r2SCAN meta-GGA predicts that monoclinic RaNp(PO₄)₂ (space group C2/c, no. 15) has a net magnetic moment μ of 0.00 Bohr magnetons per atom.

r2SCAN+rVV10 predicts that RbNaPa2S5 (space group I4/mcm) has a net magnetic moment μ of 0.22 Bohr magnetons per atom.